Simulation summary

crystal  symmetry  case  method  remark  result
Sn5W8O22  P63/m  W vacancy, site 12i at 0.06 0.22 0.56, in the growth that favours it most  r²SCAN with HSE06 band edges  further charges may be stable  formation energy with Fermi level at valence band top (charge -2) 7.77 eV; formation energy with Fermi level at valence band top (charge -3) 9.50 eV; formation energy with Fermi level at valence band top (charge -4) 11.42 eV
chalcopyrite AgInSe2  I-42d  Sn on In's site, in the growth that favours it most  r²SCAN+rVV10 with HSE06 band edges  further charges may be stable  formation energy with Fermi level at valence band top (charge +1) -0.29 eV; formation energy with Fermi level at valence band top (charge 0) 0.63 eV; formation energy with Fermi level at valence band top (charge -1) 2.08 eV
Sc2WO6 (scandium tungsten oxide)  No. 136  manganese substituting for scandium, at the defect's most favorable μ limit  r²SCAN with HSE06 band edges  further charges may be stable  formation energy with Fermi level at valence band top (charge +4) -2.21 eV; formation energy with Fermi level at valence band top (charge +3) -2.50 eV; formation energy with Fermi level at valence band top (charge +2) -2.12 eV; formation energy with Fermi level at valence band top (charge +1) -1.63 eV; formation energy with Fermi level at valence band top (charge -1) 2.56 eV
WO3 (tungsten oxide)  No. 14  carbon substituting for oxygen, 4e site, x = 0.25, y = 0.18, z = 0.49, in the growth limit that most favours the defect  r²SCAN with HSE06 band edges  -  formation energy with Fermi level at valence band top (charge +4) -7.14 eV
AgCuO2 (silver copper oxide)  No. 12  carbon substituting for oxygen, in equilibrium with the host's decomposition products  r²SCAN with HSE06 band edges  -  formation energy with Fermi level at valence band top (charge 0) 7.30 eV
HfS3 (hafnium sulfide)  No. 11  oxygen substituting for sulfur, 2e site, x = 0.74, y = 0.25, z = 0.45, in the growth limit that most favours the defect  r²SCAN+rVV10 with HSE06 band edges  -  formation energy with Fermi level at valence band top (charge 0) 1.34 eV
C20H14N2O8  No. 2  vacant carbon site, Wyckoff 2i, x = 0.1, y = 0.98, z = 0.46, at equilibrium with the decomposition phases  r²SCAN+rVV10 with HSE06 band edges  further charges may be stable  formation energy with Fermi level at valence band top (charge 0) 0.45 eV
AgPO3  No. 14  chlorine substituting for oxygen, 4e site, x = 0.12, y = 0.49, z = 0.67, in the growth limit that most favours the defect  r²SCAN with HSE06 band edges  -  formation energy with Fermi level at valence band top (charge +1) -0.30 eV; formation energy with Fermi level at valence band top (charge 0) 2.68 eV; formation energy with Fermi level at valence band top (charge -1) 4.18 eV